r²SCAN run on HfGa (Pbcm) finished: average interband contribution to Im(ε) in the 800–2500 nm range = 37
r²SCAN+rVV10 run on Tl5PaS4 (C2/m) finished: magnetic moment per atom = 0.00 μB/atom
r²SCAN run on TiW2AlC2 (P63/mmc) finished: absorption cross section per unit volume of a small sphere in water from 400 to 700 nm = 11 μm²/μm³, absorption cross section per unit volume of a small sphere in water from 700 to 1350 nm = 5.4 μm²/μm³
r²SCAN + SOC run on AsPO5 (C2/c), hole-type charge carriers finished: thermoelectric power at 300 K and a carrier density of 1e+18 cm⁻³ = 715 uV/K, thermoelectric power at 300 K and a carrier density of 1e+19 cm⁻³ = 517 uV/K, thermoelectric power at 300 K and a carrier density of 1e+20 cm⁻³ = 324 uV/K, thermoelectric power at 300 K and a carrier density of 1e+21 cm⁻³ = 161 uV/K
r²SCAN+rVV10 run on trigonal Te (10-10) grown on tetragonal MnO2 (100) finished: ideal work of separation (W_sep) = 0.560 J m-2, minimum distance across the interface d_min = 2.86 Å, interface dipole = -2.38 eV
r²SCAN+rVV10 run on Ba2RhInN (P4/mmm) finished: Ba 5d partial density of states at the Fermi level per eV per Ba atom = 0.41, Rh 4d partial density of states at the Fermi level per eV per Rh atom = 0.59, In 5s partial density of states at the Fermi level per eV per In atom = 0.058, In 5p partial density of states at the Fermi level per eV per In atom = 0.98, N 2p partial density of states at the Fermi level per eV per N atom = 0.29
DD-RSH-CAM run on normal spinel magnesium aluminate, O vacancy (V_O) (remark: further charges may be stable) finished: zero-phonon transition energy for hole capture by the q = +1 defect = 5.01 eV, average vibrational quantum for hole capture by a center of charge +1 = 70 meV
r²SCAN+rVV10 run on C12H12Eu2O16 (P-1) finished: B/G ratio = 2.20, longitudinal sound velocity = 4.49 km/s, S-wave velocity VS = 2.39 km/s, Debye sound velocity vD = 2.67 km/s, Debye characteristic temperature = 366 K, theoretical minimum κL = 1.1 W/m-K
r²SCAN run on Zr5SnP2 (I4/mcm), 119Sn nuclear gamma resonance (NGR) spectrum finished: Sn isomer shift δ (vs. CaSnO3 or SnO2) = 1.60 mm/s, nuclear quadrupole splitting of Sn = -0.24 mm/s, zz component of the Sn electric-field-gradient tensor in its principal axis system = 2.92 ×10²¹ V/m², asymmetry parameter of the electric field gradient at Sn = 0.00
r²SCAN run on Mg6FeGa2 (P-62m) finished: Fe 3d partial density of states at the Fermi level per eV per Fe atom = 0.87, Ga 4s partial density of states at the Fermi level per eV per Ga atom = 0.046, Ga 4p partial density of states at the Fermi level per eV per Ga atom = 0.57
SCAN+rVV10 run on FrLaS2 (P63/mmc) finished: hole conductivity effective mass (directional harmonic mean) = 1.001 m₀
r²SCAN+rVV10 run on cubic GaP (100) grown on orthorhombic antiperovskite Ba3GeO (010) finished: ideal work of separation (W_sep) = 1.35 J m-2, minimum distance across the interface d_min = 1.84 Å
r²SCAN run on SrNiSiN (P4/nmm) finished: ⟨q_Bader⟩(Sr) = 1.47 e, ⟨q_Bader⟩(Ni) = -0.46 e, ⟨q_Bader⟩(Si) = 1.09 e, ⟨q_Bader⟩(N) = -2.11 e
HSE06 run on MgAg2Cu(110) surface (Fm-3m), t_film = 8.9 Å (remark: doubtful: it includes the strain energy of another functional's geometry) finished: surface energy γ = 0.96 J m-2
r²SCAN run on Ag4Au3Ga2 (C2/m) finished: real part of the relative permittivity at 633 nm = -19, ε″(633 nm) = 13
r²SCAN run on Cu2GeF6 (P42/mnm) finished: crystallographic density Dx = 4.66 g/cc